First-principles data

HSE06 + SOC predicts that the ZnO/Mg0.125Cd0.25Zn0.625O heterojunction grown on ZnO(10−10) (remark: this method failed a lab check: barrier for holes) has a valence-band edge of ZnO above that of Mg0.125Cd0.25Zn0.625O of -0.0345 eV.
a dielectric-dependent hybrid + SOC predicts that the PbZrO3/LaScxIn1−xO3 (x = 0.75) heterojunction grown on PbZrO3(001) has a valence-band edge of PbZrO3 above that of LaSc0.75In0.25O3 of 0.768 eV, a computed Eg(PbZrO3) of 3.495 eV and a computed Eg(LaSc0.75In0.25O3) of 6.292 eV.
a dielectric-dependent hybrid + SOC gives the β-Ga2O3/β-(AlxGa1−x)2O3 (x = 0.75) heterojunction grown on β-AlGaO3(010) (remark: this method failed a lab check: barrier for holes) a valence-band edge of β-Ga2O3 above that of β-Al1.5Ga0.5O3 of 0.145 eV.
a dielectric-dependent hybrid + SOC gives β-In0.25Ga1.75O3/β-Al0.5In0.25Ga1.25O3 on β-In0.25Ga1.75O3(001) (remark: this method failed a lab check: barrier for holes) a valence-band edge of β-In0.25Ga1.75O3 above that of β-Al0.5In0.25Ga1.25O3 of -0.0855 eV.
a dielectric-dependent hybrid + SOC gives the Ca0.5Pb0.5Zr0.25Ti0.75O3/CaSnO3 heterojunction grown on NdScO3(001) a valence-band edge of Ca0.5Pb0.5Zr0.25Ti0.75O3 above that of CaSnO3 of 1.960 eV, a computed Eg(Ca0.5Pb0.5Zr0.25Ti0.75O3) of 2.421 eV and a computed Eg(CaSnO3) of 4.693 eV.